According to r2SCAN+D3(BJ), monoclinic W<sub>3</sub>S<sub>5</sub>Te in #8 has a cell volume V (Z = 2) of 349.9 Å³.